First-principles data

- AlSiSe in R-3m: r²SCAN+D4 formation energy ΔEcp relative to the most competing phases -21 meV atom⁻¹
- β-BiFeO₃ in Pnma: r²SCAN+U (remark: with spin-orbit coupling) formation energy ΔEcp relative to the most competing phases 36 meV atom⁻¹
- BF₃ in P2₁2₁2₁: r²SCAN+rVV10 formation energy ΔEcp relative to the most competing phases -1087 meV atom⁻¹
- VO₂ in Pmn2₁: r²SCAN+U formation energy ΔEcp relative to the most competing phases 8 meV atom⁻¹
- La₉Ta₂PoO₂₁ in P1: r²SCANh formation energy ΔEcp relative to the most competing phases 8 meV atom⁻¹